Simulation summary

Pt2Se3 (platinum selenide) (R-3m), (0001) face, terminated by Se over Pt, Se and Se by r2SCAN+rVV10 -> E_cleav 27.8 meV/Å^2, azimuthally averaged tensile surface stress 0.7 N/m